DFT results

When Ge2SnTe4 [C2/m, no. 12] is calculated with r2SCAN meta-GGA, the volume of the conventional unit cell is 426.3 Å³, the number of atoms in the cell is 14 and the volume per atom is 30.45 Å³.

We ran DFT (PBEsol) on Sr6SnSiNF [F-43m] and found that its cell volume is 1066 Å³ and its number of atoms in the cell is 40.

We ran r2SCAN meta-GGA on LaCuAuSn2 [P4/nmm, no. 129] and found that its unit cell volume (10 atoms) is 227.8 Å³.

We ran r2SCAN meta-GGA on SrPbSn2 [R-3m, no. 166] and found that its unit cell volume (hexagonal axes, 36 atoms) is 1098 Å³ and its volume per atom is 30.49 Å³.

We ran r2SCAN+rVV10 on BeSiSb2 [I-42d] and found that its unit cell volume is 389.1 Å³, its number of atoms in the cell is 16 and its volume per atom is 24.32 Å³.

We ran rigid-ion Morse (force field) on Ba2SnTiO6 [Amm2, no. 38] (remark: doubtful) and found that its cell volume V is 268.8 Å³ and its number of atoms in the cell is 20.

When La2PdZn [P21/m] is calculated with DFT (PBEsol), the volume of the conventional unit cell is 202.1 Å³ and the number of formula units Z is 2.

We ran r2SCAN+rVV10 on ZrTe3 [P21/m, no. 11] and found that its unit-cell volume (8 atoms) is 236.1 Å³.